Simulation summary

Compound, Space group, Method, "Constant-volume heat capacity at 298 K (PBEsol, harmonic approximation) [J/(mol K)]"
double perovskite TaDyBa2O6, No. 87, "PBEsol, harmonic, at constant volume", 209
Ni2InSbO6, R3, "PBEsol, harmonic, at constant volume", 196